Calculations on hexagonal In<sub>3</sub>AuCa<sub>3</sub>Ge<sub>2</sub> [P-62m, hexagonal] with DFT-r2SCAN yield an electron phonon coupling lambda of 0.17, a three lowest branches share of lambda of 18 %, a superconducting temperature of 0.00 K, a superconducting temperature anisotropic of 0.00 K, a Sommerfeld coefficient with phonon enhancement of 4.4 mJ/(K² mol of formula units) and a states of both spins at Fermi level of 0.18 per eV per atom. Calculations on Pd6Sn2As [P-62m] with DFT-r2SCAN yield an electron phonon coupling lambda of 0.23, a three lowest branches share of lambda of 44 %, a superconducting temperature of 0.00 K, a superconducting temperature anisotropic of 0.00 K, a Sommerfeld coefficient with phonon enhancement of 5.1 mJ/(K² mol of formula units) and a states of both spins at Fermi level of 0.19 per eV per atom. Calculations on cubic InPd<sub>3</sub> [Pm-3m, cubic] with DFT-r2SCAN yield an electron phonon coupling lambda of 0.25, a three lowest branches share of lambda of 56 %, a superconducting temperature of 0.00 K, a superconducting temperature anisotropic of 0.00 K, a Sommerfeld coefficient with phonon enhancement of 8.8 mJ/(K² mol of formula units) and a states of both spins at Fermi level of 0.74 per eV per atom. Calculations on TbAl₂Si₂ [P3̄m1] with DFT-r2SCAN yield an electron phonon coupling lambda of 0.29, a three lowest branches share of lambda of 36 %, a superconducting temperature without 4f moments of 0.00 K, a superconducting temperature anisotropic without 4f moments of 0.00 K, a Sommerfeld coefficient with phonon enhancement of 4.7 mJ/(K² mol of formula units) and a states of both spins at Fermi level of 0.31 per eV per atom. With PBEsol+SOC, we obtain for ZrHg3 [Pm-3m] an electron phonon coupling lambda of 0.53, a three lowest branches share of lambda of 29 %, a superconducting temperature of 0.83 K, a superconducting temperature anisotropic of 0.97 K, a superconducting temperature by McMillan's formula of 0.94 K and a superconducting temperature by Allen and Dynes formula of 0.96 K. When it is measured, the superconducting temperature is 3.28 K. With DFT-PBEsol, we obtain for cubic NiCo<sub>3</sub> [Pm-3m, cubic] an electron phonon coupling lambda (carriers by spin, minority) of 0.74 and a transport electron phonon coupling (carriers by spin, minority) of 0.84. Calculations on orthorhombic MnYC<sub>2</sub> [Cmcm, orthorhombic] with DFT-PBEsol yield an electron phonon coupling lambda (carriers by spin, minority) of 0.58 and a transport electron phonon coupling (carriers by spin, minority) of 0.69. With PBEsol+SOC, we obtain for tetragonal Ni<sub>2</sub>ThB<sub>2</sub>C [I4/mmm, tetragonal] an electron phonon coupling lambda of 0.63, a three lowest branches share of lambda of 31 %, a superconducting temperature of 4.0 K, a superconducting temperature anisotropic of 6.0 K, a superconducting temperature by McMillan's formula of 4.9 K and a superconducting temperature by Allen and Dynes formula of 5.0 K. In experiments on it, the superconducting temperature is 8 K (LuNi2B2C type). With DFT-r2SCAN, we obtain for CaNi3Ga2 [P6/mmm] an electron phonon coupling lambda of 0.23, a three lowest branches share of lambda of 39 %, a superconducting temperature of 0.00 K, a superconducting temperature anisotropic of 0.00 K, a Sommerfeld coefficient with phonon enhancement of 5.0 mJ/(K² mol of formula units) and a states of both spins at Fermi level of 0.29 per eV per atom. With DFT-r2SCAN, we obtain for orthorhombic In<sub>4</sub>Mg<sub>4</sub>Ca<sub>3</sub> [Immm, orthorhombic] an electron phonon coupling lambda of 0.42, a three lowest branches share of lambda of 32 %, a superconducting temperature of 0.23 K, a superconducting temperature anisotropic of 0.29 K, a superconducting temperature by McMillan's formula of 0.28 K and a superconducting temperature by Allen and Dynes formula of 0.29 K.